{"compound": "L13 Pt₃Cu", "method": "DFT-r2SCAN", "calculated band gap E_g [eV]": 0.00}
{"compound": "InAl₂PSb₂", "space_group": "P3m1", "method": "DFT-r2SCAN", "unit cell dimension a [Å]": 4.282, "cell parameter along the c axis [Å]": 10.61, "mass density [g/cm3]": 4.369, "mean NN distance [Å]": 2.599}
{"compound": "MnPtSnO₆", "space_group": "P4₂nm", "method": "r²SCAN+U shifted to the HSE06 gap", "calculated absorption onset energy minus bandgap [eV]": 0.22, "photon energy at which the direct absorption coefficient reaches 10 μm⁻¹ [eV]": 2.93, "direct-transition absorption coefficient α(589 nm) [per μm]": 0.82, "limiting efficiency of a 0.5-micrometre-thick solar cell based on the direct absorption spectrum [%]": 16.8}
{"compound": "La7Sn3", "space_group": "C2/m", "system": "119Sn Mössbauer spectrum", "method": "DFT-r2SCAN", "mean isomer shift δ with respect to CaSnO₃ or SnO₂ [mm/s]": 1.84}
{"compound": "LaIr₂Si₂", "space_group": "P4/nmm", "method": "DFT-r2SCAN", "unscreened Drude plasma frequency ħω_p [eV]": 3.95, "lowest unscreened intraband plasma energy over electric-field directions [eV]": 2.12, "lowest bulk plasmon energy [eV]": 16.49, "solar absorptance at zero transmittance [%]": 46, "visible light transmission (VLT) through a 10 nm film [%]": 30, "spectral extent of optical hyperbolicity [eV]": 0.00}
{"compound": "CaYMg", "space_group": "P4/nmm", "method": "DFT-r2SCAN", "mass density [g/cm3]": 2.60}
{"compound": "cubic CdTe(111)B on hexagonal WS₂(0001)", "method": "r²SCAN+rVV10 with HSE06 band edges", "valence band offset ΔE_v (positive if lower in the substrate) [eV]": -0.513, "conduction band offset ΔE_c (positive if lower in the substrate) [eV]": -0.726}
{"compound": "hexagonal P₄O₁₀", "space_group": "R3c", "method": "B3LYP", "calculated band gap E_g [eV]": 7.96, "experiment": "P4O10 (amorphous): optical gap 8.6 eV (UV absorption edge)"}
{"compound": "Cr₀.₂₅Sc₀.₇₅N", "space_group": "Fm3̄m", "system": "randomly substituted solid solution", "method": "DFT-r2SCAN", "enthalpy of mixing [meV/atom]": 19.4, "interaction parameter of mixing Ω_mix [eV per shared site]": 0.207, "mass density [g/cm3]": 4.70}
{"compound": "CuInTeS", "space_group": "Cc", "method": "r²SCAN+rVV10", "principal EFG component V_zz at the Cu site [×10²¹ V/m²]": -2.69, "EFG asymmetry parameter η at the Cu site": 0.89, "absolute value of eQV_zz/h at the copper nucleus [MHz]": 14.3, "highest nuclear quadrupole resonance frequency of copper [MHz]": 8.04, "principal EFG component V_zz at the In site [×10²¹ V/m²]": 1.25, "EFG asymmetry parameter η at the In site": 0.24}
{"compound": "Mg₂GaO₂(BO₃)", "space_group": "Pbam", "method": "DFT-r2SCAN", "⟨ε_static⟩": 8.8, "mean polar phonon frequency [meV]": 84, "⟨ħω_ph⟩ [meV]": 60}
{"compound": "ZrTaAl", "space_group": "Imma", "method": "DFT-r2SCAN", "unscreened Drude plasma frequency ħω_p [eV]": 3.68, "lowest unscreened intraband plasma energy over electric-field directions [eV]": 3.53, "lowest bulk plasmon energy [eV]": 17.37, "LSPR quality factor −ε′/ε″ (λ = 633 nm)": 0.04, "solar absorptance at zero transmittance [%]": 41, "visible light transmission (VLT) through a 10 nm film [%]": 23}
{"compound": "Sr₂IrO₃", "space_group": "Immm", "system": "on the lattice of Ba2IrO3", "method": "DFT-PBEsol", "density of electronic states g(E) within roughly 0.2 eV on either side of the Fermi level [states/eV per atom]": 0.251}
{"compound": "glassy Ge₂₅Sb₁₅Se₆₀ (at.%)", "method": "r²SCAN+rVV10", "remark": "a learned potential made the glass", "ρ [g/cm3]": 4.66}
{"compound": "ErSF", "space_group": "P4/nmm", "method": "DFT-r2SCAN", "remark": "4f levels left out", "dE_g/dP [meV/GPa]": -25.6, "calculated change in band gap per unit volumetric strain [eV]": 3.12, "calculated volume deformation potential of the minimum direct band gap [eV]": 3.12, "bulk modulus (K) [GPa]": 122}
{"compound": "PdTe₅", "space_group": "C2/m", "system": "+1% biaxial strain in the (001) plane", "method": "DFT-HSE06", "calculated band gap E_g [eV]": 0.00}